Calculated properties

- wurtzite MgTe in P63mc: vdW-DF-cx lattice constant a 4.588 Å, length of lattice vector c 7.437 Å [experiment: a = 4.53, c = 7.35 Å (wurtzite)]
- NaH in #225: r²SCAN modulus of rigidity 21.6 GPa, E 50.1 GPa, Poisson's coefficient ν 0.16, density ρ 1.45 g/cm³, bulk modulus B 24.4 GPa, elastic anisotropy index Aᵁ 0.07 [experiment: density = 1.396 g/cm³ (rock-salt), bulk modulus = 19 GPa (NaCl)]
- TaAm3O6 in #14: r²SCAN calculated bandgap energy 0.19 eV
- GaAsO4 in #20: r²SCAN elastic tensor component C44 38.2 GPa, elastic tensor component C55 38.3 GPa, elastic tensor component C66 20.2 GPa
- ZrAs (111) surface in #225, outermost layer a half layer of Zr, subsurface As: r²SCAN work function Φ 2.87 eV
- Au2ScYMg in #119: HSE06 ΔE_f -0.63 eV/atom
- platinum silicide (100) [Pnma]/trinickel diselenide (10-11) [R32] junction: r2SCAN+rVV10 interface separation energy 1.55 J m⁻², shortest nearest-neighbor distance across the interface 2.18 Å, work function difference (PtSi minus Ni3Se2) 0.535 eV
- KCuTiSeS2 in P21/m: r²SCAN imaginary part of the interband dielectric function at 0.5 eV 0.81, imaginary part of the interband dielectric function at 0.75 eV 1.1, imaginary part of the interband dielectric function at 1 eV 2.6, imaginary part of the interband dielectric function at 1.25 eV 4.4, imaginary part of the interband dielectric function at 1.5 eV 6.1, imaginary part of the interband dielectric function at 2 eV 7.4
- NbON in #1: r²SCAN electron effective mass 1.90 m_e
- RhMnSb6 in #12: r2SCAN+rVV10 bulk modulus K 67 GPa
- PdNa2C2 in #164, at a temperature of 300 K: r²SCAN frequency at which the normalised accumulated lattice thermal conductivity for 100 nm crystallites reaches 50% 74 cm^-1
- (Ga2O3)0.342(SiO2)0.403(WO3)0.255 glass: r2SCAN+rVV10 (remark: a learned potential made the glass) density ρ 4.30 g/cm³
- SnMn2PbO6 in #146: r2SCAN+U N_v at 300 K 1.9e+20 per cm³, splitting between the top valence band and the next same-spin band 0.11 eV, E_VBM − E_VBM(opposite spin) 0.27 eV
- ordered ScPdGa0.5Al1.5 in #8: r²SCAN atomic volume 17.1 Å³/atom
- PtRhW in #44: r²SCAN unscreened intraband plasma energy 6.45 eV, smallest eigenvalue of the unscreened plasma frequency tensor 4.11 eV, percentage of solar radiation absorbed by an opaque slab 36 %, luminous transmittance of a 10 nm thick film 11 %, spectral width of the hyperbolic regime 0.00 eV, mean interband ε″ (800–2500 nm) 30
- HfN (20-21) surface in #194: r²SCAN γ_surf 2.22 J m⁻²
- TiGeO4 in #109: HSE06 ΔE_f -2.40 eV/atom
- CaNi5As2 in Immm: r²SCAN magnetic moment 0.11 Bohr magnetons per atom
- Ag4Li in #71: PBEsol (remark: without LO-TO splitting) highest phonon wavenumber at q = 0 (without LO–TO splitting) 329 cm^-1
- ordered CuAlTe1.5Se0.5 in #5, neutral Te monovacancy, Te-rich growth conditions, 4c site at fractional coordinates (0.25, 0.74, 0.76): r2SCAN+rVV10 formation energy before geometry optimization 4.30 eV, ΔM_tot 0.0 μ_B
- ordered Cs1.5Rb0.5NaBi in #156: r2SCAN+rVV10 shifted to the HSE06 gap refractive index extrapolated to infinite wavelength 2.79, high-frequency dielectric constant 7.81, refractive index n (λ = 589 nm) 2.98, Δn (long-wavelength limit) 0.173, birefringence Δn at 589 nm 0.530, direct absorption edge (α = 1 μm⁻¹) 0.83 eV
- RuFe2Mn in #139: r²SCAN local magnetic moment on Mn -3.52 μ_B, local magnetic moment on Fe 2.92 μ_B, local magnetic moment on Ru 0.46 μ_B
- Pb8ZnB6O18 in #148: r²SCAN lead phonon band centre 80 cm^-1, zinc phonon band centre 160 cm^-1, boron phonon band centre 872 cm^-1, oxygen phonon band centre 442 cm^-1
- InTa(PO4)2(SO4) in Cc, interstitial In, in the growth that favours it most: r2SCAN with HSE06 band edges (remark: further charges may be stable) defect formation energy E^f for a mid-gap Fermi level 1.24 eV
- Al2Pt3 in #164: r²SCAN n(Pt 5d) per atom summed over filled states 9.1, E_F-referenced center of mass of the occupied Pt 5d partial DOS -4.19 eV, n(Al 3p) per atom summed over filled states 2.2, E_F-referenced center of mass of the occupied Al 3p partial DOS -5.00 eV
- CuIr2Y2 in #71: r²SCAN partial DOS of Y 4d states at E_F per eV and Y atom 0.42, partial DOS of Ir 5d states at E_F per eV and Ir atom 0.54, partial DOS of Cu 3d states at E_F per eV and Cu atom 0.22
- TmTlS2 in #166: r2SCAN+rVV10 atomic volume 24.9 Å³/atom
- RuAgSn4 in I4/mcm: r²SCAN volume-normalised absorption cross-section of a small spherical particle in water over 400–700 nm 8.9 μm²/μm³, volume-normalised absorption cross-section of a small spherical particle in water over 700–1350 nm 4.0 μm²/μm³
- hexagonal TiBaS3 in #194: r²SCAN real part ε_1 of the complex permittivity for 633 nm light 9.1, dielectric loss factor ε″ at 633 nm wavelength 7.7
- CaGe in #63, ε_biax = +1.5% in the (001) plane: HSE06 lowest zone-center optical phonon frequency (negative if imaginary) 77.12 cm^-1
- Ag8Ca3 in #229, dilute Si impurity: r²SCAN (remark: it replaces Ag) enthalpy of dissolution per solute atom at saturation 0.46 eV, solute misfit volume -7.5 Å³ per solute atom
- ordered Ge0.5Si0.5C in #187: r2SCAN+D3(BJ) lattice constant a 3.147 Å, length of lattice vector c 6.991 Å, density ρ 3.455 g/cm³, mean nearest-neighbour distance 1.817 Å, smallest first-neighbour distance of germanium 1.817 Å, longest Ge–X distance (X = first-shell neighbor) 1.817 Å